Computed values

Mg$_{2}$MnCdSeTe$_{3}$ [Pm], on the lattice of Mg2CdHgSeTe3
functional: rSCAN
maximum site-projected spin moment: 4.431 μ_B

Rh$_{2}$Pd$_{2}$Pt [Cmcm]
functional: DFT (r2SCAN)
resistivity–mean free path product along the worst axis: 10.1 ×10⁻¹⁶ Ω m²

Ta$_{5}$B$_{6}$ contact on 3C-SiC (001)
functional: r2SCAN with HSE06 band edges
remark: this method failed its lab check
electron Schottky barrier: 0.97 eV
hole Schottky barrier: 1.25 eV

Pt2AuB [R-3m]
functional: DFT (r2SCAN)
free-carrier plasma energy without interband screening: 4.47 eV
lowest principal unscreened plasma frequency: 3.28 eV
lowest bulk plasmon energy: 20.76 eV
−ε′/ε″ (633 nm): 0.10
solar absorptance of an opaque sample: 43 %
daylight transmission at 10 nm thickness: 25 %

Sr2SnO4 [Cmce], interstitial H
functional: hybrid DFT (HSE06)
E(1+/1−) - E$_{VBM}$: 3.72 eV
E$_{CBM}$ - E(1+/1−): 0.89 eV

AgInTeS [I212121], (110) surface, ending in Te over AgIn, from the bulk band edges
functional: hybrid DFT (HSE06)
surface electron affinity (EA): 4.66 eV

Sr$_{2}$BiAmO$_{6}$ [P2$_{1}$/c]
functional: DFT (r2SCAN)
electron m* (∥ c): 1.2 m_0
electron effective mass along the b axis: 4.3 m_0

Zr$_{6}$FeGe$_{2}$ [P-62m]
functional: DFT (r2SCAN)
remark: metallic, and in good metals electrons carry most of the heat
Pugh ratio (K/G): 2.07
compressional wave velocity: 5.15 km/s
speed of sound (transverse waves): 2.79 km/s
v$_{m}$: 3.11 km/s
θ$_{D}$: 342 K
κ$_{min}$: 0.81 W/mK

Y$_{2}$Rh$_{3}$Pt(0001) surface [R-3m], Pt termination above Y
functional: DFT (r2SCAN)
work function: 3.64 eV

SrCuIn [C2/m]
functional: PET-OMat-S (machine-learned potential)
volume: 26.4 Å3/atom

BaAgAs [P6$_{3}$/mmc], vacant Ba site, in the growth that favours it most
functional: r2SCAN+rVV10 with HSE06 band edges
E$_{form}$ at the VBM (q = 0): 1.37 eV
E$_{form}$ at the VBM (q = -1): 1.38 eV
E$_{form}$ at the VBM (q = -2): 1.40 eV

amorphous As–S (21 at.% As and 79 at.% S)
functional: r2SCAN+rVV10
remark: a learned potential made the glass; this method failed its lab check; its conductivities tend to be low
vibrational thermal conductivity at 600 K in the Allen–Feldman model: 0.162 W/mK

selenium monosulfide [C2], p-type transport
functional: r2SCAN + spin-orbit coupling
S (600 K, doping 1e+18 cm⁻³): 691 uV/K
S (600 K, doping 1e+19 cm⁻³): 494 uV/K
S (600 K, doping 1e+20 cm⁻³): 300 uV/K
S (600 K, doping 1e+21 cm⁻³): 137 uV/K

TaP [Pnma]
functional: DFT (r2SCAN)
frequency of the lowest Γ-point optical mode (negative values denote imaginary frequencies): 94.55 cm^-1

ordered MgAl$_{0.5}$Ga$_{1.5}$O$_{4}$ [R-3m], +4.5% shear strain between [11-20] and [1-100]
functional: PET-MAD-S 1.6 (machine-learned potential)
strain energy per atom: 6.299 meV per atom
shear stress σ$_{s}$: 4.416 GPa

beta-zirconium monosilicide [Cmcm], +2.25% uniaxial strain along [100], other dimensions held
functional: DFT (r2SCAN)
average DOS within approximately ±0.2 eV of the Fermi level: 0.262 states/eV per atom
mean Fermi speed: 4.776 10⁵ m/s
strain energy per atom: 6.370 meV per atom
uniaxial normal stress (compression negative): 5.045 GPa